Calculations on F-43m GaAs(110) on Pnnm RuAs2(010) with r2SCAN+rVV10 yield a work of separation of 1.54 J/m², a shortest distance across of 2.46 Å and an interface dipole of -0.02 eV.
With r2SCAN+rVV10, we obtain for Cmcm NiB(010) on R3m Sb2TeSe2(0001) (remark: this method failed a lab check: work of separation) a work of separation of 0.69 J/m².
Calculations on LaYO3 (001) [Pnma] covered by BeSe (110) [F-43m] with r2SCAN+rVV10 yield a work of separation of 1.61 J/m², a shortest distance across of 1.56 Å and an interface dipole of 3.41 eV.
Calculations on a film of Os (0001) on MoN (0001) with r2SCAN+rVV10 yield a work of separation of 3.71 J/m², a work of adhesion (at most twice the metal's surface energy) of 3.71 J/m², a contact angle of 89.0 degrees and a spacing of 1.30 Å.